{"compound": "rock-salt NiO (100)/cubic Ge (100) heterojunction", "method": "r2SCAN+rVV10 with HSE06 band edges", "valence band offset of NiO with respect to Ge [eV]": -1.65, "conduction band offset of NiO with respect to Ge [eV]": 2.31}
{"compound": "Fm-3m HfO2(110) on R3m BaTiO3(11-20)", "method": "r2SCAN+rVV10 with HSE06 band edges", "valence band offset of HfO2 with respect to BaTiO3 [eV]": 0.115, "conduction band offset of HfO2 with respect to BaTiO3 [eV]": 1.88}
{"compound": "orthorhombic MoO3 (100)/TiO2 (112) (I4_1/amd) heterojunction", "method": "r2SCAN+rVV10 with HSE06 band edges", "valence band offset of MoO3 with respect to TiO2 [eV]": -1.78, "conduction band offset of MoO3 with respect to TiO2 [eV]": -2.17}
{"compound": "cubic Ca3BiN (110)/cubic SrF2 (110) heterojunction, lattice match 2", "method": "r2SCAN+rVV10 with HSE06 band edges", "valence band offset of Ca3BiN with respect to SrF2 [eV]": 7.87, "conduction band offset of Ca3BiN with respect to SrF2 [eV]": -0.496}
{"compound": "cubic AlAs (110)/orthorhombic CuSbS2 (001) heterojunction", "method": "r2SCAN+rVV10 with HSE06 band edges", "valence band offset of AlAs with respect to CuSbS2 [eV]": 0.420, "conduction band offset of AlAs with respect to CuSbS2 [eV]": 0.760}
{"compound": "cubic Si (110)/orthorhombic CaZrO3 (010) heterojunction", "method": "r2SCAN+rVV10 with HSE06 band edges", "valence band offset of Si with respect to CaZrO3 [eV]": 3.78, "conduction band offset of Si with respect to CaZrO3 [eV]": -0.740}
{"compound": "F-43m GaP(110) on I-42d ZnGeAs2(110)", "method": "r2SCAN+rVV10 with HSE06 band edges", "remark": "not checked against measurements", "valence band offset of GaP with respect to ZnGeAs2 [eV]": -0.63, "conduction band offset of GaP with respect to ZnGeAs2 [eV]": 0.56}
{"compound": "rock-salt CdO (100)/tetragonal MgF2 (100) heterojunction", "method": "r2SCAN+rVV10 with HSE06 band edges", "valence band offset of CdO with respect to MgF2 [eV]": 4.31, "conduction band offset of CdO with respect to MgF2 [eV]": -4.44}
{"compound": "cubic Si (100)/cubic CdSe (100) heterojunction", "observed": "the interface of Si with CdSe: valence band offset 1.2 eV (Si's edge is the higher, amorphous Si on cleaved CdSe, staggered gaps, photoemission), conduction band offset 0.57 eV (in size, amorphous Si on cleaved CdSe, staggered gaps, photoemission)", "method": "r2SCAN+rVV10 with HSE06 band edges", "valence band offset of Si with respect to CdSe [eV]": 0.73, "conduction band offset of Si with respect to CdSe [eV]": 0.45}
{"compound": "cubic La2Hf2O7 (110)/tetragonal BaSrTi2O6 (100) [perovskite (110)] heterojunction", "method": "r2SCAN+rVV10 with HSE06 band edges", "valence band offset of La2Hf2O7 with respect to BaSrTi2O6 [eV]": 0.130, "conduction band offset of La2Hf2O7 with respect to BaSrTi2O6 [eV]": 2.73}
{"compound": "I-42d CuBS2(110) on I4/mmm XeF2(110)", "method": "r2SCAN+rVV10 with HSE06 band edges", "valence band offset of CuBS2 with respect to XeF2 [eV]": 2.18, "conduction band offset of CuBS2 with respect to XeF2 [eV]": 1.04}
{"compound": "orthorhombic BiVO4 (010)/aragonite-type LaBO3 (101) heterojunction", "method": "r2SCAN+rVV10 with HSE06 band edges", "valence band offset of BiVO4 with respect to LaBO3 [eV]": -0.20, "conduction band offset of BiVO4 with respect to LaBO3 [eV]": -3.38}
{"compound": "cubic Mg2Ge (111)/orthorhombic Sb2S3 (100) heterojunction", "method": "r2SCAN+rVV10 with HSE06 band edges", "valence band offset of Mg2Ge with respect to Sb2S3 [eV]": 1.61, "conduction band offset of Mg2Ge with respect to Sb2S3 [eV]": 0.24}
{"compound": "cubic NaCl (100)/tetragonal CuInSe2 (110) heterojunction", "method": "r2SCAN+rVV10 with HSE06 band edges", "valence band offset of NaCl with respect to CuInSe2 [eV]": -3.37, "conduction band offset of NaCl with respect to CuInSe2 [eV]": 2.57}
{"compound": "Fm-3m K2O(111) on Fm-3m Li2O(111)", "method": "r2SCAN+rVV10 with HSE06 band edges", "valence band offset of K2O with respect to Li2O [eV]": 2.32, "conduction band offset of K2O with respect to Li2O [eV]": -1.13}
{"compound": "P42/mnm RuIn3(001) on Ia-3 Sc2O3(100)", "method": "r2SCAN+rVV10 with HSE06 band edges", "valence band offset of RuIn3 with respect to Sc2O3 [eV]": 4.08, "conduction band offset of RuIn3 with respect to Sc2O3 [eV]": -1.05}